{"compound": "Y3InTe6", "space_group": "Cmc21", "method": "r2SCAN", "shear modulus G [GPa]": 21, "E-modulus [GPa]": 53}
{"compound": "Cr (110) contact on cubic ZrO2 (110)", "method": "r2SCAN+rVV10 with HSE06 band edges", "remark": "this method failed a lab check: a barrier's change between two metals on one substrate", "electron barrier height [eV]": 0.753, "hole barrier height [eV]": 4.24}
{"compound": "monoclinic Ba4PdRe2O12", "space_group": "C2/m", "method": "r2SCAN", "2p-projected electron count per O site in the occupied bands": 5.0, "occupied O 2p band centre relative to the VBM [eV]": -3.24}
{"compound": "monoclinic Cu2ZnSnTe2Se2", "space_group": "C2", "method": "r2SCAN+rVV10", "density [g cm⁻³]": 5.91, "decomposition energy (negative if stable) [meV/atom]": 36, "atomization energy per atom [eV/atom]": 3.30}
{"compound": "LaY2ScO", "space_group": "P4/mmm", "method": "r2SCAN", "N(EF) [per eV per atom]": 0.87}
{"compound": "Na3GdBr6", "space_group": "P21/c", "method": "r2SCAN+rVV10", "specific isochoric heat capacity cv at T = 298 K [J g⁻¹ K⁻¹]": 0.345}
{"compound": "rhombohedral ordered Sr0.5Ca0.5Zn", "space_group": "R3m", "method": "r2SCAN", "distance to the convex hull [meV/atom]": 21, "atomization energy per atom [eV/atom]": 1.92, "density [g cm⁻³]": 3.39}
{"compound": "orthorhombic KBC4O8", "space_group": "Cmcm", "method": "r2SCAN", "electron m* (∥ a) [m0]": 7.8, "electron effective mass along b [m0]": 9.8, "electron effective mass along c [m0]": 20}
{"compound": "monoclinic Nb4BSe5", "space_group": "C2/m", "method": "r2SCAN", "plasma frequency [eV]": 2.17, "r.m.s. Fermi speed [×10⁵ m/s]": 4.17, "resistivity–mean free path product (ρλ) [×10⁻¹⁶ Ω m²]": 46.3, "minimum plasma frequency [eV]": 0.82, "maximum plasma energy ħω_p [eV]": 3.36, "product of bulk resistivity and mean free path (ρ0λ) along the optimal axis [×10⁻¹⁶ Ω m²]": 21.7}
{"compound": "tetragonal Sc4CoAu3", "space_group": "P4/mmm", "method": "r2SCAN", "λ at the reflectance dip [nm]": 480, "reflectance at the dip [%]": 33}
{"compound": "SrVSi2O6", "space_group": "C2/c", "system": "at 300 K", "method": "r2SCAN+U", "third-order anharmonic force in classically sampled thermal configurations as a percent of the harmonic force": 14, "percentage share of four-phonon interactions in the scattering of heat-conducting phonons": 8, "off-diagonal contribution to lattice thermal conductivity in percent": 6}
{"compound": "tetragonal Na2Ga7Ge", "space_group": "P-4m2", "method": "r2SCAN+rVV10", "V/N [Å³/atom]": 20}